DFT-r2SCAN predicts that trigonal Ti3Fe8Al (#156) has a mean Bader charge (Ti) of 1.30 e, a mean Bader charge (Fe) of -0.60 e and a mean Bader charge (Al) of 0.92 e.

r2SCAN+rVV10 predicts that hexagonal Ti(0001)/half-Heusler ZrCoBi(110) has a shortest distance across of 2.50 Å and an interface dipole of 1.13 eV.